Simulation summary

| crystal | method | remark | result | observed |
|---|---|---|---|---|
| amorphous Si0.5Y0.5O1.5N0.17 on 4H-SiC | r2SCAN with hybrid band edges | a learned potential made the glass; this method failed a lab check: barrier for electrons | conduction band discontinuity (Si0.5Y0.5O1.5N0.17 minus 4H-SiC) 1.607 eV | - |
| cubic NbIr3(110) on top of cubic ZnS(110) | r2SCAN+rVV10 with HSE06 band edges | this method failed a lab check: a barrier's change between two metals on one substrate | n-type Schottky barrier height 1.40 eV; p-type Schottky barrier height 2.01 eV | - |
| cubic NiAl(110) on top of cubic BAs(110) | r2SCAN+rVV10 with HSE06 band edges | this method failed a lab check: a barrier's change between two metals on one substrate | n-type Schottky barrier height 1.30 eV; p-type Schottky barrier height 0.458 eV | - |
| Rh/AlP(001) interface | r2SCAN with HSE06 band edges | this method failed a lab check: a barrier's change between two contacts on one III–V crystal; this method failed a lab check: a barrier's change between two nitrides or other such compounds on Si or Ge | n-type Schottky barrier height 0.71 eV; p-type Schottky barrier height 1.54 eV | - |
| B0.7Nb0.3O1.8/4H-SiC insulator-semiconductor interface | r2SCAN with hybrid band edges | a learned potential made the glass; this method failed a lab check: barrier for electrons | conduction band discontinuity (B0.7Nb0.3O1.8 minus 4H-SiC) 0.857 eV | - |
| hexagonal WC(10-10) on top of trigonal Pr2O3(0001) | r2SCAN+rVV10 with HSE06 band edges | this method failed a lab check: a barrier's change between two metals on one substrate; 4f levels left out | n-type Schottky barrier height 3.34 eV; p-type Schottky barrier height 1.85 eV | - |
| hexagonal Mo2GaC(10-10) on top of cubic ZnTe(110) | r2SCAN+rVV10 with HSE06 band edges | this method failed a lab check: a barrier's change between two metals on one substrate | n-type Schottky barrier height 0.984 eV; p-type Schottky barrier height 1.05 eV | - |
| Hf3Si2/Si(100) interface, with interfacial P | r2SCAN with HSE06 band edges | this method failed its lab check | n-type Schottky barrier height 0.27 eV; p-type Schottky barrier height 0.85 eV | - |
| monolayer GeSe on RuAl(110) | r2SCAN+rVV10 with HSE06 band edges | the sheet didn't stay whole; this method failed a lab check: a barrier's change between two contacts, against spectra | n-type Schottky barrier height 0.888 eV; p-type Schottky barrier height 0.983 eV | - |
| CoSi/GaAs(100) interface | r2SCAN with HSE06 band edges | this method failed a lab check: a barrier's change between two contacts on one III–V crystal; this method failed a lab check: a barrier's change between two nitrides or other such compounds on Si or Ge | n-type Schottky barrier height 0.69 eV; p-type Schottky barrier height 0.54 eV | - |
| hexagonal Ti2AlC(0001) on top of cubic MgO(100) | r2SCAN+rVV10 with HSE06 band edges | this method failed a lab check: a barrier's change between two metals on one substrate | n-type Schottky barrier height 2.32 eV; p-type Schottky barrier height 4.37 eV | - |
| cubic ThSe(100) on top of cubic ScF3(100) | r2SCAN+rVV10 with HSE06 band edges | this method failed a lab check: a barrier's change between two metals on one substrate | n-type Schottky barrier height 1.20 eV; p-type Schottky barrier height 7.60 eV | - |
| cubic Pt(100) on top of orthorhombic AlGaN2(010) [wurtzite (10-10)] | r2SCAN+rVV10 with HSE06 band edges | this method failed a lab check: a barrier's change between two metals on one substrate | n-type Schottky barrier height 2.65 eV; p-type Schottky barrier height 1.74 eV | - |
| cubic NdMg2(111) on top of rhombohedral InSe(0001) | r2SCAN+rVV10 with HSE06 band edges | this method failed a lab check: a barrier's change between two metals on one substrate; 4f levels left out | n-type Schottky barrier height 0.46 eV; p-type Schottky barrier height 0.67 eV | - |
| W(110) [Im-3m] on top of tetragonal SnO(001) | r2SCAN+rVV10 with HSE06 band edges | this method failed a lab check: a barrier's change between two metals on one substrate | n-type Schottky barrier height 0.00 eV; p-type Schottky barrier height 0.24 eV | - |
| orthorhombic CuSe2(010) on top of cubic YN(100) | r2SCAN+rVV10 with HSE06 band edges | this method failed a lab check: a barrier's change between two metals on one substrate | n-type Schottky barrier height 0.71 eV; p-type Schottky barrier height 0.35 eV | - |
| HfSi/Si(111) interface | r2SCAN with HSE06 band edges | this method failed its lab check | n-type Schottky barrier height 0.19 eV; p-type Schottky barrier height 0.93 eV | HfSi on Si: Schottky barrier for electrons = 0.53 eV |
| orthorhombic Ag3Sn(001) on top of rhombohedral KPrO2(0001) | r2SCAN+rVV10 with HSE06 band edges | this method failed a lab check: a barrier's change between two metals on one substrate; 4f levels left out | n-type Schottky barrier height 4.29 eV; p-type Schottky barrier height 0.735 eV | - |
| cubic Mo3Ge(100) on top of rhombohedral NiTiO3(10-11) | r2SCAN+rVV10 with HSE06 band edges | this method failed a lab check: a barrier's change between two metals on one substrate | n-type Schottky barrier height 1.10 eV; p-type Schottky barrier height 3.06 eV | - |
| TiSi on BeTe(001) | r2SCAN with HSE06 band edges | this method failed a lab check: a barrier's change between two contacts on one III–V crystal; this method failed a lab check: a barrier's change between two nitrides or other such compounds on Si or Ge | n-type Schottky barrier height 1.53 eV; p-type Schottky barrier height 0.88 eV | - |
| I4/mmm Pa(110) on P-3m1 CaZn2As2(0001) | r2SCAN+rVV10 with HSE06 band edges | this method failed a lab check: a barrier's change between two metals on one substrate | n-type Schottky barrier height 0.60 eV; p-type Schottky barrier height 0.61 eV | - |
| cubic VN(100) on top of rhombohedral CuInO2(11-20) | r2SCAN+rVV10 with HSE06 band edges | this method failed a lab check: a barrier's change between two metals on one substrate | n-type Schottky barrier height 0.248 eV; p-type Schottky barrier height 1.44 eV | - |
| P63/mmc Er(10-10) on F-43m SiGe(110) | r2SCAN+rVV10 with HSE06 band edges | this method failed a lab check: a barrier's change between two metals on one substrate; 4f levels left out | n-type Schottky barrier height 0.672 eV; p-type Schottky barrier height 0.336 eV | - |
| PtAl2 on InP(110) | r2SCAN with HSE06 band edges | this method failed its lab check | n-type Schottky barrier height 0.30 eV; p-type Schottky barrier height 1.04 eV | - |
| RhSn on 6H-SiC(000-1) | r2SCAN with HSE06 band edges | this method failed its lab check | n-type Schottky barrier height 1.28 eV; p-type Schottky barrier height 1.63 eV | - |
| Ti(0001)/La2O3(0001) | r2SCAN+rVV10 with HSE06 band edges | - | n-type Schottky barrier height 0.939 eV | - |
| cubic HoTl(110) on top of cubic InAs(110) | r2SCAN+rVV10 with HSE06 band edges | this method failed a lab check: a barrier's change between two metals on one substrate; 4f levels left out | n-type Schottky barrier height -0.51 eV; p-type Schottky barrier height 0.80 eV | - |
| orthorhombic CrB(111) on top of triclinic Mg2V2O7(001) | r2SCAN+rVV10 with HSE06 band edges | this method failed a lab check: a barrier's change between two metals on one substrate | n-type Schottky barrier height 0.55 eV; p-type Schottky barrier height 3.67 eV | - |
| Fm-3m Pd(100) on Pnma LaInO3(100) | r2SCAN+rVV10 with HSE06 band edges | this method failed a lab check: a barrier's change between two metals on one substrate | n-type Schottky barrier height 1.81 eV; p-type Schottky barrier height 2.54 eV | - |
| Ir/diamond(100) interface | r2SCAN with HSE06 band edges | this method failed its lab check | n-type Schottky barrier height 4.39 eV; p-type Schottky barrier height 0.91 eV | - |
| In2Ti2O7/GaN insulator-semiconductor interface | r2SCAN with hybrid band edges | a learned potential made the glass; this method failed a lab check: barrier for electrons | conduction band discontinuity (In2Ti2O7 minus GaN) 0.222 eV | - |
| cubic FeCo(110) on top of hexagonal BeO(10-10) | r2SCAN+rVV10 with HSE06 band edges | this method failed a lab check: a barrier's change between two metals on one substrate | n-type Schottky barrier height 5.03 eV; p-type Schottky barrier height 4.57 eV | - |